Computed values

DFT-r2SCAN gives Sr3Ag2Al9 in Immm a CIELAB lightness L* of 82, a CIELAB a* (+ red, − green) of 1, a CIELAB b* (+ yellow, − blue) of -1 and a CIELAB chroma of 1.
DFT-r2SCAN predicts that half-Heusler ZrRuSb has a CIELAB lightness L* of 66, a CIELAB a* (+ red, − green) of -6, a CIELAB b* (+ yellow, − blue) of -17 and a CIELAB chroma of 18.
DFT-r2SCAN predicts that Ti2GaC in R3m has a CIELAB lightness L* of 74, a CIELAB a* (+ red, − green) of 2, a CIELAB b* (+ yellow, − blue) of 0.00 and a CIELAB chroma of 2.
DFT-r2SCAN predicts that Y6ZnS4 in Cmcm has a CIELAB lightness L* of 76, a CIELAB a* (+ red, − green) of 3, a CIELAB b* (+ yellow, − blue) of 19 and a CIELAB chroma of 19.